Calculated properties

crystal, symmetry, theory, result
Ag2SiS3, P21/c, r2SCAN, mh* (⊥ ab plane) 1.3 mₑ; hole eff. mass (a direction) 2.6 mₑ; b-axis hole effective mass 2.6 mₑ
SrGeVO5, C2/c, r2SCAN+U, mh* (4° from a*) 3.1 mₑ; b-axis hole effective mass 11 mₑ; hole effective mass mh* at 4° from [001] 13 mₑ
Nd2SnS5, Pbam, r2SCAN, hole eff. mass (a direction) 0.62 mₑ; mh* along c 0.94 mₑ; b-axis hole effective mass 1.6 mₑ
Cs2KZn2F7, I4/mmm, r2SCAN, mh* (ab plane) 2.2 mₑ
Rb4UBr7, C2/m, r2SCAN+U, b-axis hole effective mass 3.5 mₑ
C6H6AgBF4N4, Pc, r2SCAN+rVV10, mh* (21° from a) 1.2 mₑ; hole effective mass at 21° from the normal to the ab plane 2.0 mₑ
Rb2CuVSe4, Fddd, r2SCAN+rVV10, hole eff. mass (a direction) 0.77 mₑ; b-axis hole effective mass 2.9 mₑ; mh* along c 21 mₑ
ICl2, P1, r2SCAN+rVV10, hole effective mass mh* at 14° to the [1−11] axis 3.0 mₑ; mh* (13° from a) 3.8 mₑ; hole effective mass mh* at 15° to the [1−1−1] axis 20 mₑ
Sb2AsSe2, C2/m, r2SCAN+rVV10, hole effective mass at 33° from the normal to the ab plane 0.23 mₑ; mh* (33° from a) 0.44 mₑ; b-axis hole effective mass 0.68 mₑ
KNa3RuO5, C2/m, r2SCAN, b-axis hole effective mass 11 mₑ; mh* (2° from a) 43 mₑ
SnGe2S6, C2/c, r2SCAN+rVV10, mh* (8° from a*) 1.3 mₑ; b-axis hole effective mass 1.6 mₑ; hole effective mass mh* at 8° from [001] 3.7 mₑ
RbTcO3, P-1, r2SCAN, mh* (2° from a) 1.2 mₑ; hole effective mass at 6° from the b axis 6.9 mₑ
CaBeZr2N4, Cmcm, r2SCAN, mh* along c 0.48 mₑ; hole eff. mass (a direction) 1.5 mₑ; b-axis hole effective mass 2.8 mₑ
Ag2IrF6, C2/m, r2SCAN, hole effective mass mh* at 4° to the [101] axis 1.9 mₑ; b-axis hole effective mass 2.4 mₑ; hole effective mass mh* at 6° to the [10−1] axis 8.0 mₑ
Cr3SeI4Cl3, P3m1, r2SCAN+U+rVV10, mh* (ab plane) 1.0 mₑ; mh* along c 4.9 mₑ
Cs2Li2CdCl6, C2/m, r2SCAN+rVV10, mh* along c 0.73 mₑ; b-axis hole effective mass 5.3 mₑ
CsSbF6, R-3, r2SCAN, mh* (ab plane) 25 mₑ
C18H30Br2N6O8, P-1, r2SCAN+rVV10, mh* (10° from a) 22 mₑ
C12H19O4P, P21, r2SCAN+rVV10, b-axis hole effective mass 13 mₑ
CsBaTaS4, P21/m, r2SCAN+rVV10, b-axis hole effective mass 0.69 mₑ; mh* (8° from a) 4.3 mₑ; hole effective mass at 8° from the normal to the ab plane 29 mₑ
Zn2Ni3O8, C2/m, r2SCAN+U, b-axis hole effective mass 1.5 mₑ; effective mass of holes normal to the (100) plane 3.3 mₑ; mh* along c 24 mₑ
C12H14N8S2, C2/c, r2SCAN+rVV10, hole effective mass mh* at 6° from [001] 2.6 mₑ; b-axis hole effective mass 3.5 mₑ; mh* (6° from a*) 30 mₑ
Co3NbO8, P1, r2SCAN+U, mh* (10° from a) 3.9 mₑ; mh* (10° from b*) 6.4 mₑ; hole effective mass mh* at 11° from [001] 11 mₑ
SrLa2WO7, P21/c, r2SCAN, hole effective mass mh* at 3° to the [10−1] axis 5.0 mₑ; b-axis hole effective mass 6.7 mₑ; hole effective mass mh* at 24° to the [101] axis 15 mₑ